Compound, Space group, Method, Remark, Result
Hf₂Co, "Pnma, no. 62", r2SCAN, -, volume of the conventional unit cell 214.8 Å³; number of atoms in the cell 12
Sn₂O₂F₉, "Immm, no. 71", PBE, -, unit cell volume 405.6 Å³; number of formula units Z 2
cristobalite-like GeSe₂, "I4̄2d, no. 122", r2SCAN, -, conventional cell volume (12 atoms) 336.1 Å³; volume per atom 28.01 Å³
C7H5ClO2, P21, HSE06+D3, -, unit cell volume (30 atoms) 322.8 Å³; volume per atom 10.76 Å³
CaLa₂S₄, "I4̄2d, no. 122", r2SCAN, -, cell volume (Z = 4) 660.0 Å³
CsAuZnTe₂, "Cmme, no. 67", BEEF-vdW, -, volume of the unit cell 749.7 Å³; number of atoms in the cell 20; volume per atom 37.48 Å³
Ni₅SbTe₂, "I4/mmm, no. 139", r²SCAN+rVV10, -, conventional cell volume (16 atoms) 270.4 Å³
Be₄Si₃GeAs₄P₄, "Cm, no. 8", PBE, -, volume of the conventional unit cell (32 atoms) 587.5 Å³; volume per atom 18.36 Å³
SrZn4Sn, F-43m, AM05, -, volume of the unit cell (24 atoms) 471.0 Å³
In₄S₃, "P2/m, no. 10", r2SCAN, -, unit cell volume 763.6 Å³; number of formula units Z 4
BaCaCO₃F₂, "P6₃/mmc, no. 194", PBEsol, -, cell volume V 211.0 Å³; number of atoms in the cell 16
Ag₂HfSe₃, "Cmc2₁, no. 36", MACE-MPA-0 (machine-learned potential), -, volume of the conventional unit cell 685.1 Å³; number of formula units Z 4; volume per atom 28.54 Å³
Fe₃Co₂Ni, "P4/mmm, no. 123", PBE, -, unit cell volume (6 atoms) 69.51 Å³; volume per atom 11.58 Å³
MoBr₂F₂, "Cmmm, no. 65", rev-vdW-DF2, -, cell volume 209.0 Å³; number of atoms in the cell 10
TaNb₂Ni₂Al₇, "Cm, no. 8", MACE-MPA-0 (machine-learned potential), -, unit-cell volume 362.0 Å³; number of formula units Z 2; volume per atom 15.08 Å³
Ba₂SrCaTe₄, "P2/m, no. 10", HSE06, -, volume of the unit cell 313.4 Å³; number of formula units Z 1; volume per atom 39.17 Å³
LaAl₄, "I4/mmm, no. 139", PBEsol, -, unit-cell volume 207.7 Å³; number of atoms in the cell 10
W₃TaSe₃Te₅, "Pm, no. 6", r²SCAN+D3(BJ), -, volume of the conventional unit cell (Z = 1) 289.8 Å³
β-MoGe₂, -, PET-OMAD-S (machine-learned potential), -, unit cell volume (6 atoms) 88.82 Å³
CsMn₂Bi₂, "I4/mmm, no. 139", PBE, not the ground state, cell volume 336.6 Å³; number of formula units Z 2
Rb₂HgSiTe₄, "I4̄2m, no. 121", r²SCAN+rVV10, -, conventional cell volume (Z = 2) 553.4 Å³
Zr₄AgGa, "I422, no. 97", SG4, -, cell volume 242.2 Å³; number of atoms in the cell 12
Hf₂VS₄Te₂, "Cm, no. 8", r²SCAN+D3(BJ), -, volume of the unit cell (18 atoms) 450.6 Å³
SrTh₃Ni₄, "Pmmn, no. 59", r²SCAN+rVV10, -, conventional cell volume 361.6 Å³; number of atoms in the cell 16
InGaPSb, P3m1, LDA, -, unit cell volume 105.1 Å³; number of atoms in the cell 4
BaSrTi₂O₆, "Fm3̄m, no. 225", CHGNet 0.3.0 (machine-learned potential), -, cell volume V (40 atoms) 508.1 Å³; volume per atom 12.70 Å³
L10 FeNi, P4/mmm, PBEsol, -, unit cell volume (Z = 1) 21.50 Å³
Au₅CuSn₆, "P3̄m1, no. 164", MACE-MPA-0 (machine-learned potential), -, volume of the conventional unit cell 277.3 Å³; number of formula units Z 1; volume per atom 23.11 Å³
BaTiTe2H2, Pmm2, PET-OMat-S (machine-learned potential), -, unit cell volume 122.9 Å³; number of atoms in the cell 6
Cd₃HgTe₄, "Pm3̄m, no. 221", PET-OMat-S (machine-learned potential), -, volume of the conventional unit cell 231.0 Å³; number of formula units Z 1; volume per atom 28.88 Å³
Ag₂ZrSe₃, "C2/m, no. 12", r2SCAN, -, cell volume V (Z = 4) 578.4 Å³
Ti₃Ag₃S₈, "R3̄m, no. 166", LDA, -, cell volume V (hexagonal axes) 787.9 Å³; number of formula units Z 3